- N3Sc2Ti (space group Cmmm): PBEsol+DMFT electronic heat capacity coefficient γ 3.384 mJ/(mol K²)
- CoHf2 (space group I4/mcm): PBEsol+DMFT electronic heat capacity coefficient γ 8.409 mJ/(mol K²)
- Co5Fe2Ni2Si (space group P4/mmm): PBEsol+DMFT electronic heat capacity coefficient γ 95.48 mJ/(mol K²)
- HfO8TaTi2 (space group C2/m): PBEsol+DMFT electronic heat capacity coefficient γ 35.05 mJ/(mol K²)
- CrHfN (space group P4/nmm), +2% uniaxial strain along [001]: PBEsol+DMFT electronic heat capacity coefficient γ 4.680 mJ/(mol K²)
- IrScTi (space group P-62m), (10-10) slab, 3.8 Å film: PBEsol+DMFT electronic heat capacity coefficient γ 11.100 mJ/(mol K²)
- Au6CuPd (space group I4/mmm): PBEsol+DMFT electronic heat capacity coefficient γ 5.368 mJ/(mol K²)
- RhGa4 (space group P-421c): PBEsol+DMFT electronic heat capacity coefficient γ 3.640 mJ/(mol K²)
- Ga3RhY2 (space group P6_3/mmc): PBEsol+DMFT electronic heat capacity coefficient γ 11.490 mJ/(mol K²)
- PtCoNi (space group P3m1): PBEsol+DMFT electronic heat capacity coefficient γ 73.89 mJ/(mol K²)
- Co2IrW (space group Cmcm), +1.6% biaxial strain in the (010) plane: PBEsol+DMFT electronic heat capacity coefficient γ 15.080 mJ/(mol K²)
- HfMoW2Si4 (space group Pmmm): PBEsol+DMFT electronic heat capacity coefficient γ 11.504 mJ/(mol K²)